{"compound": "L11 CuNi", "method": "GGA-PBEsol", "cell volume (hexagonal axes) [Å³]": 64.53, "number of formula units Z": 3}
{"compound": "Al3BN4", "space_group": "#215", "method": "LAK", "unit cell volume [Å³]": 74.35, "number of atoms in the cell": 8, "volume per atom [Å³]": 9.294}
{"compound": "LuScMn2Ru2Si4", "space_group": "C222", "method": "GGA-PBEsol", "cell volume V (20 atoms) [Å³]": 303.2}
{"compound": "AlAsInP", "space_group": "#156", "method": "r²SCAN", "cell volume [Å³]": 96.99, "number of formula units Z": 1}
{"compound": "GeMg4Si", "space_group": "#123", "method": "r²SCAN", "conventional cell volume [Å³]": 128.2, "number of atoms in the cell": 6}
{"compound": "L21 Co2FeSn", "method": "OFR2", "unit cell volume (16 atoms) [Å³]": 208.3}
{"compound": "Hf-Nb-Mo compound Hf2NbMo3", "space_group": "#166", "method": "OFR2", "unit cell volume (hexagonal axes) [Å³]": 324.7, "number of atoms in the cell": 18}
{"compound": "TiTeO3F2", "space_group": "P21/m", "method": "r²SCAN+rVV10", "cell volume [Å³]": 383.3, "number of formula units Z": 4, "volume per atom [Å³]": 13.69}
{"compound": "CGe5Si2", "space_group": "#156", "method": "r²SCAN", "conventional cell volume [Å³]": 155.2, "number of formula units Z": 1}
{"compound": "BaCuSb", "space_group": "P-6m2", "method": "AM05", "unit cell volume (3 atoms) [Å³]": 84.33, "volume per atom [Å³]": 28.11}
{"compound": "beryllium zirconium nitride BeZrN2", "space_group": "#14", "method": "GGA-PBE", "volume of the unit cell (Z = 4) [Å³]": 162.2}
{"compound": "AlGaMgS3Se", "space_group": "#8", "method": "r²SCAN", "cell volume (Z = 4) [Å³]": 641.1}
{"compound": "defect chalcopyrite zinc gallium sulfide", "method": "r²SCAN", "unit-cell volume [Å³]": 293.3, "number of atoms in the cell": 14}
{"compound": "zirconium tantalum nitride ZrTaN", "space_group": "#129", "method": "HSE", "volume of the conventional unit cell (6 atoms) [Å³]": 86.17}
{"compound": "zinc hexathiohypodiphosphate (Zn2P2S6)", "space_group": "#12", "method": "HSE06+D3", "unit cell volume (20 atoms) [Å³]": 378.8}
{"compound": "rubidium sodium fluoride RbNa2F3", "space_group": "#71", "method": "GGA-PBEsol", "volume of the unit cell (12 atoms) [Å³]": 193.2}
{"compound": "Al2BiO8Sb", "space_group": "#71", "method": "r²SCAN", "conventional cell volume (24 atoms) [Å³]": 255.9}
{"compound": "LuAlTa2N4O2", "space_group": "Fmm2", "method": "r²SCAN", "volume of the unit cell (Z = 4) [Å³]": 492.2, "volume per atom [Å³]": 12.30}
{"compound": "Au3TaTe4", "space_group": "P-42m", "method": "GGA-PBEsol", "cell volume V [Å³]": 216.8, "number of atoms in the cell": 8, "volume per atom [Å³]": 27.10}
{"compound": "ZrPtS4", "space_group": "P2/m", "method": "vdW-DF-cx", "unit cell volume (Z = 1) [Å³]": 117.8}
{"compound": "Sr-Pd-Ag-Al compound Sr2Pd3AgAl4", "space_group": "#115", "method": "r²SCAN", "cell volume (10 atoms) [Å³]": 205.0}
{"compound": "In5Sb3Te3", "space_group": "#25", "method": "HISS", "volume of the conventional unit cell (Z = 1) [Å³]": 394.5, "volume per atom [Å³]": 35.86}
{"compound": "PbFCl-type CaHCl", "space_group": "P4/nmm", "method": "r²SCAN", "unit cell volume [Å³]": 100.1, "number of atoms in the cell": 6}
{"compound": "L12 ZrPt3", "space_group": "Pm-3m", "method": "TM", "cell volume [Å³]": 64.17, "number of formula units Z": 1}